DFT results

Formula; Symmetry; Method; Result
ZnSnSSe; P-6m2; DFT-LDA; conventional cell volume (8 atoms) 219.8 Å³
Pb3Zn2Se2Te3; Imm2; PET-OMat-S (machine-learned potential); "unit-cell volume (Z = 2) 727.3 Å³; volume per atom 36.37 Å³"
La2BaCl8; C2/m; PET-OMat-S (machine-learned potential); unit-cell volume (Z = 2) 611.7 Å³
SnZnSe; P3m1; DFT (PBEsol); unit cell volume (Z = 1) 65.30 Å³
NbRhO4; P2/c; r²SCAN+D3(BJ); "unit cell volume 131.0 Å³; number of atoms in the cell 12"
AlGaHg2S4; I-4; DFT (PBE); "volume of the unit cell 400.3 Å³; number of formula units Z 2"
MoTiZr2N4; I4/mmm; r2SCAN meta-GGA; "unit cell volume 176.3 Å³; number of formula units Z 2"
ordered Hg0.5Cd0.5S0.5Te0.5; R3m; SevenNet-0 (machine-learned potential); unit cell volume (hexagonal axes, 12 atoms) 379.8 Å³
GaHf6P2; P-62m; DFT (PBEsol); volume of the conventional unit cell (9 atoms) 162.4 Å³
NbFeNiO4F2; Pm; r²SCAN+U; "conventional cell volume 201.8 Å³; number of formula units Z 2; volume per atom 11.21 Å³"
Ti2ScKO6; I-42m; MACE-MPA-0 (machine-learned potential); conventional cell volume (20 atoms) 224.7 Å³
GaCo8Y3; R3m; r2SCAN meta-GGA; cell volume (hexagonal axes, 36 atoms) 533.2 Å³